Simulation summary

- SrTa2O6(001) [Pnma] covered by TmOI(001) [P4/nmm]: r2SCAN+rVV10 work of separation 0.318 J/m², shortest distance across 3.07 Å, interface dipole -0.190 eV
- O interstitial at the TiSi/Si interface with TiSi(001) ∥ Si(111), 1.95×10¹⁴/cm²: DFT-r2SCAN (remark: the contact is strongly strained; an idealized interface; this method failed its lab check) energy relative to the main interface site (as an interstitial, in the interior of Si) 0.09 eV, energy relative to the main interface site (as an interstitial, in the interface) 0.00 eV, energy relative to the main interface site (as an interstitial, in the interior of TiSi) 0.67 eV
- calcium europium uranium oxide (CaEuU2O8) (R-3m, No. 166): DFT-r2SCAN magnetisation 0.52 T, spin polarisation at Fermi level 100 %
- Ag9Au2Sn intermetallic (P4/mmm, No. 123): DFT-r2SCAN electrons per atom (filled shells, Ag 4d) 9.9, band centre from the Fermi level (filled shells, Ag 4d) -4.85 eV, electrons per atom (filled shells, Au 5d) 9.8, band centre from the Fermi level (filled shells, Au 5d) -4.32 eV, electrons per atom (filled shells, Sn 5s) 1.7, band centre from the Fermi level (filled shells, Sn 5s) -7.48 eV
- C12H12N4O3 (P-1): r2SCAN+rVV10 volume 9 Å³/atom
- potassium indium sulfide (KInS) (P2_1/m, No. 11): PBEsol+D3(BJ) (remark: doubtful: it relaxed to a cell whose proportions differ from the given one's by over 8%) formation energy -0.8 eV/atom
- CdTe(110) [F-43m] covered by PdTe(10-10) [P6_3/mmc]: r2SCAN+rVV10 shortest distance across 2.91 Å, interface dipole 0.263 eV
- Y5SnBi4 intermetallic (I4/m, No. 87): r2SCAN+rVV10 wavelength (dip in reflectance) 580 nm, reflectance (dip in reflectance) 34 %